{"compound": "TmMgGa", "space_group": "P-62m", "system": "electrons", "method": "HSE06", "(S²σ/τ)_max at T = 300 K [×10¹⁰ W/(m K² s)]": 2.7, "(S²σ/τ)_max at T = 600 K [×10¹⁰ W/(m K² s)]": 11, "(S²σ/τ)_max at T = 900 K [×10¹⁰ W/(m K² s)]": 22}
{"compound": "ordered Mg0.25Zn0.75Te", "space_group": "I-42m", "system": "free carriers (electrons)", "method": "HSE06 + SOC", "(S²σ/τ)_max at T = 300 K [×10¹⁰ W/(m K² s)]": 4.0, "(S²σ/τ)_max at T = 600 K [×10¹⁰ W/(m K² s)]": 17, "(S²σ/τ)_max at T = 900 K [×10¹⁰ W/(m K² s)]": 39}
{"compound": "indium tantalate (InTaO4)", "space_group": "Cmmm", "system": "free carriers (electrons)", "method": "HSE06 + SOC", "(S²σ/τ)_max at T = 300 K [×10¹⁰ W/(m K² s)]": 3.8, "(S²σ/τ)_max at T = 600 K [×10¹⁰ W/(m K² s)]": 14, "(S²σ/τ)_max at T = 900 K [×10¹⁰ W/(m K² s)]": 27}
{"compound": "rock-salt rubidium fluoride", "system": "free carriers (electrons)", "method": "r2SCAN + SOC", "(S²σ/τ)_max at T = 300 K [×10¹⁰ W/(m K² s)]": 2.9, "(S²σ/τ)_max at T = 600 K [×10¹⁰ W/(m K² s)]": 8.1, "(S²σ/τ)_max at T = 900 K [×10¹⁰ W/(m K² s)]": 15}